Calculated properties

HSE06 with spin–orbit coupling run on α-RbN3 (#140), p-type conduction finished: Seebeck coefficient at 900 K and a carrier concentration of 1e+18 cm⁻³ = 805 μV/K, Seebeck coefficient at 900 K and a carrier concentration of 1e+19 cm⁻³ = 607 μV/K, Seebeck coefficient at 900 K and a carrier concentration of 1e+20 cm⁻³ = 409 μV/K, Seebeck coefficient at 900 K and a carrier concentration of 1e+21 cm⁻³ = 218 μV/K
r2SCAN meta-GGA run on CuSbF7 (#74) finished: phonon cutoff frequency = 724 cm⁻¹, highest LO phonon frequency at Γ = 724 cm⁻¹, arithmetic mean of the phonon frequencies = 293 cm⁻¹, Debye temperature ΘD based on the mean phonon frequency ⟨ω⟩ = 561 K, largest phonon band gap = 61 cm⁻¹, zero-point energy (ZPE) = 54.4 meV per atom
r2SCAN meta-GGA run on Ga2Se2S (#9) finished: m*_DOS (electrons) = 0.23 m₀, effective DOS Nc (T = 300 K) = 2.7e+18 cm⁻³, energy difference between the first and second conduction bands = 0.39 eV, mh* = 1.2 m₀, density-of-states mass md* for holes = 1.9 m₀, effective valence band density of states (300 K) = 6.8e+19 cm⁻³
DD-RSH-CAM run on Y3ScO6 (R-3), interstitial H (remark: further charges may be stable) finished: (−1/+1) CTL above the VBM = 4.85 eV, (−1/+1) CTL below the CBM = 2.69 eV
r2SCAN meta-GGA run on Hf4AgZn (P4/mmm) finished: D(EF) = 0.51 per eV per atom
HSE06 hybrid DFT run on KSrScSi2O7 (P21/c) finished: computed smallest direct gap = 6.75 eV, computed SOC-corrected band gap = 6.75 eV
PET-OMAD-S (machine-learned potential) run on In2AlN2P (Imm2) finished: E_form = -0.02 eV atom⁻¹
r2SCAN+rVV10 with HSE06 band edges run on InGaP2(100) [zincblende (110)] on a GaAs(110) substrate finished: valence band step from GaAs to InGaP2 = -0.406 eV, conduction band step from GaAs to InGaP2 = 0.0690 eV; vs lab value: the interface of GaAs with Ga0.5In0.5P: valence band offset = 0.3 eV (GaAs's edge is the higher), conduction band offset = 0.03 eV (Ga0.5In0.5P's edge is the higher, lattice-matched)
r2SCAN+rVV10 run on Ca5YSe6 (#12) finished: imaginary dielectric function ε2 (interband only) at 3 eV = 0.16, imaginary dielectric function ε2 (interband only) at 5 eV = 6.3
r2SCAN meta-GGA run on CaRu3B2 (#191) finished: L* = 74, a* (CIELAB colour) = 1, CIELAB b* = 11, colour coordinate C* (CIELAB) = 11
r2SCAN with spin–orbit coupling run on C14H6Br2S4 (#14) finished: valence-band spin-splitting energy = 0.00 meV, coefficient α of the SOC-induced valence-band spin splitting = 0.00 eV Å, spin splitting of the conduction band = 0.00 meV, conduction band spin splitting parameter αc = 0.00 eV Å
HSE06 hybrid DFT run on Be2Sn2As3P (#5), C incorporated on the P sublattice finished: acceptor ionization energy (−1/0) = 0.03 eV, (−1/0) CTL below the CBM = 1.33 eV